Simulation summary

compound & space group & method & 589 nm refractive index along an indicatrix axis inclined at 44° to a & refractive index at 589 nm for light polarized at 11° to b & 589 nm refractive index along an indicatrix axis inclined at 47° to a \\
\hline
manganese oxide (Mn8O21) & P-1, No. 2 & r²SCAN+U shifted to the HSE06 gap & 1.76 & 2.71 & 2.98 \\